| crystal | space group | theory | result |
|---|---|---|---|
| Mg3Ag7Ga2 | I4/mmm | DFT-r2SCAN | resistivity–mean free path product along the worst axis 12.1 ×10⁻¹⁶ Ω m² |
| LaMg3Zn2 | C2/m | DFT-r2SCAN | density of states at the Fermi energy 0.62 per eV per atom |
| C5H4BrClCuN | P2_1/c | r2SCAN+rVV10 | second-order elastic constant C44 5.3 GPa; second-order elastic constant C55 3.7 GPa; second-order elastic constant C66 3.6 GPa; second-order elastic constant C15 1.2 GPa; second-order elastic constant C25 0.4 GPa; second-order elastic constant C35 -1.5 GPa |
| BiCdS2Cl | Pnma | DFT-r2SCAN | second-order elastic constant C44 25.8 GPa; second-order elastic constant C55 20.8 GPa; second-order elastic constant C66 17.6 GPa |